Simulation summary

crystal; symmetry; functional; result
cubic Sc3AlGe (scandium aluminum germanide); #221; PET-OMat-S (machine-learned potential); cell volume (5 atoms) 127.0 Å³
hexagonal Mo2Be2C3 (molybdenum beryllium carbide); #194; r²SCAN; cell volume (14 atoms) 121.9 Å³
cubic Ru-Al-Ga compound Ru4AlGa3; #229; r²SCAN; "cell volume 215.0 Å³; number of atoms in the cell 16"
Si3Sn; P-4m2; PET-OMAD-S (machine-learned potential); "cell volume 92.77 Å³; number of formula units Z 1"
monoclinic InGaAs2 (indium gallium arsenide); #8; r²SCAN; "cell volume 408.7 Å³; number of formula units Z 4"
cubic NdB6 (neodymium boride); #221; PBEsol; cell volume (Z = 1) 69.21 Å³
orthorhombic Cd4ZnSe5 (cadmium zinc selenide); #44; r²SCAN; "cell volume 550.3 Å³; number of formula units Z 2"
fcc Ru; -; PBE; cell volume (4 atoms) 55.41 Å³
monoclinic In2Ga2AsP2Sb; #3; LDA; cell volume (8 atoms) 198.8 Å³
Sr4Zn3F14; P-62m; r²SCAN; cell volume (21 atoms) 281.8 Å³
tetragonal LaCu2O4 (lanthanum copper oxide); #88; HISS; "cell volume 334.0 Å³; number of atoms in the cell 28"
Cs4BeAs2; R-3m; PET-OMat-S (machine-learned potential); "cell volume (hexagonal axes) 935.3 Å³; number of formula units Z 3"
tetragonal YOBiS2; #129; r²SCAN+D3(BJ); cell volume (10 atoms) 211.9 Å³
tetragonal Sr-Ga-Sn compound SrGa3Sn; #107; r²SCAN; cell volume (Z = 2) 238.2 Å³
orthorhombic Mg-Pt-Sn compound Mg2PtSn; #36; PBEsol; "cell volume (Z = 4) 316.8 Å³; volume per atom 19.80 Å³"
monoclinic Mg2CdS3 (magnesium cadmium sulfide); #9; r²SCAN+rVV10; "cell volume 558.9 Å³; number of atoms in the cell 24"